Simulation summary

1. Ra₃Mg₂As₄ in C2/m: r2SCAN+rVV10 abs. cross section per particle volume (small sphere in water, 400–700 nm) 5.7 μm²/μm³, abs. cross section per particle volume (small sphere in water, 700–1350 nm) 0.97 μm²/μm³
2. Y₂SnSb in Cmcm: r2SCAN+rVV10 abs. cross section per particle volume (small sphere in water, 400–700 nm) 12 μm²/μm³, abs. cross section per particle volume (small sphere in water, 700–1350 nm) 5.9 μm²/μm³
3. Ca₂CuAu in Amm2: r2SCAN meta-GGA abs. cross section per particle volume (small sphere in water, 400–700 nm) 34 μm²/μm³, abs. cross section per particle volume (small sphere in water, 700–1350 nm) 7.1 μm²/μm³
4. La₆NiAl₂ in P6̄2m: r2SCAN meta-GGA abs. cross section per particle volume (small sphere in water, 400–700 nm) 17 μm²/μm³, abs. cross section per particle volume (small sphere in water, 700–1350 nm) 3.8 μm²/μm³